DFT results

According to r2SCAN+rVV10 shifted to the HSE06 gap, Sr2ScO3Br (space group P4/nmm) has a lowest photon energy with direct absorption coefficient α_dir ≥ 1 μm⁻¹ of 5.94 eV, a computed offset of the absorption onset above the band gap of 0.41 eV, a lowest photon energy with direct absorption coefficient α_dir ≥ 10 μm⁻¹ of 6.43 eV, a direct-transition absorption coefficient α(589 nm) of 0.00 per μm and a η_max of an ideal 0.5 μm thick solar cell (direct transitions only) of 0.0 %.